hybrid DFT (HSE06) predicts that the rubidium telluride Rb₂Te₂ [P6̄2m] has a calculated smallest direct gap of 1.75 eV, a calculated band-gap energy (incl. SOC) of 0.95 eV and a calculated lowest direct energy gap with spin–orbit effects of 1.55 eV. DFT (r2SCAN) gives the (11-20) surface of La3MgAlS7 [P63] (ending in La over LaS2, from the bulk band edges) an E_vac − E_VBM of 4.5 eV. DFT (r2SCAN) predicts that Hf₄RhZn intermetallic [P4/mmm] has a free-carrier plasma energy without interband screening of 4.01 eV, an unscreened plasma energy (minimum over polarisation directions) of 2.92 eV, a lowest plasmon excitation energy of 13.64 eV, a solar-weighted absorptance of an optically thick sample of 44 %, a visible light transmittance of a 10 nm film of 20 % and a width of the photon-energy range with hyperbolic dispersion of 0.00 eV. HSE06 + spin-orbit coupling predicts that p-type conduction in Cu₂GaInSe₂Te₂ [C2] has a maximum power factor divided by relaxation time at room temperature of 6.1 ×10¹⁰ W/(m K² s), a maximum power factor divided by relaxation time at 600 K of 23 ×10¹⁰ W/(m K² s) and a maximum power factor divided by relaxation time at 900 K of 45 ×10¹⁰ W/(m K² s). DFT (r2SCAN) predicts that Cu₂Fe₂O₅S₂Sr₃ [I4/mmm] (remark: without LO-TO splitting) has a highest phonon wavenumber at q = 0 (without LO–TO splitting) of 732 cm^-1. r2SCAN+rVV10 gives the potassium thallium iridium bromide K₂TlIrBr₆ [R3̄] an electric field gradient V_zz at Br of 40.3 ×10²¹ V/m², an EFG asymmetry parameter η at the Br site of 0.01, a modulus of the bromine nuclear quadrupole coupling e²Qq/h of 301 MHz and a highest zero-field quadrupole resonance frequency of the Br nuclei of 151 MHz. r2SCAN with HSE06 band edges predicts that Ni3Si on 3C-SiC(001) (remark: this method failed its lab check) has an E_c − E_F at the interface of 0.54 eV and an E_F − E_v at the interface of 1.68 eV. DFT (r2SCAN) gives the yttrium titanium oxide Y₂Ti₂O₇ [C2/m] an energy above the ground-state hull of 43 meV/atom, an atomisation energy per atom of 7.02 eV per atom and a crystal density of 3.95 g/cm3. In the lab, Y2Ti2O7 (Fd-3m) shows a density of 5030 kg/m³.